DFT results

When monoclinic In2Al4As3PSb2 (C2, no. 5) is calculated with GGA-PBEsol, the unit cell volume (Z = 2) is 623.1 Å³.
When monoclinic BaHfSiO5 (C2/c, no. 15) is calculated with OFR2, the unit cell volume (Z = 4) is 447.8 Å³ and the volume per atom is 13.99 Å³.